Calculated properties

monoclinic Ba2YCu5S6 (C2/m) by r2SCAN with spin–orbit coupling (remark: The undoped crystal's own electrons and holes change the coefficient by 10 μV/K or more up to 10¹⁸ per cm³ at 900 K, and the second set's often at heavier doping and lower temperature too. Those values hang on the gap, and on giving electrons and holes the same relaxation time. r2SCAN usually makes a gap too narrow. HSE06 gives these bands a gap of 1.83 eV) → largest principal value of the undoped σ/τ tensor at 600 K 0.00035 ×10¹⁸ per Ω m s, largest principal value of the undoped σ/τ tensor at 900 K 0.021 ×10¹⁸ per Ω m s, relaxation-time-normalized conductivity at 600 K (undoped, second-highest principal value) 0.00012 ×10¹⁸ per Ω m s, relaxation-time-normalized conductivity at 900 K (undoped, second-highest principal value) 0.0076 ×10¹⁸ per Ω m s, σ/τ (no doping, third principal direction, T = 600 K) 4.4e-05 ×10¹⁸ per Ω m s, σ/τ (no doping, third principal direction, T = 900 K) 0.0024 ×10¹⁸ per Ω m s
rhombohedral SnSe2 (stannic selenide) (R-3m) by r2SCAN with spin–orbit coupling (remark: The undoped crystal's own electrons and holes change the coefficient by 10 μV/K or more up to 10¹⁹ per cm³ at 600 K and up to 10²⁰ at 900 K, and the second set's often at heavier doping and lower temperature too. Those values, of which some even have their sign reversed, hang on the gap, and on giving electrons and holes the same relaxation time. r2SCAN usually makes a gap too narrow. HSE06 gives these bands a gap of 0.95 eV) → ratio of a-axis electrical conductivity to relaxation time at room temperature without doping 8.7e-05 ×10¹⁸ per Ω m s, ratio of a-axis electrical conductivity to relaxation time at 600 K without doping 0.081 ×10¹⁸ per Ω m s, ratio of a-axis electrical conductivity to relaxation time at 900 K without doping 0.97 ×10¹⁸ per Ω m s, conductivity-to-relaxation-time ratio (undoped, c direction, 300 K) 8.1e-05 ×10¹⁸ per Ω m s, conductivity-to-relaxation-time ratio (undoped, c direction, 600 K) 0.069 ×10¹⁸ per Ω m s, conductivity-to-relaxation-time ratio (undoped, c direction, 900 K) 0.78 ×10¹⁸ per Ω m s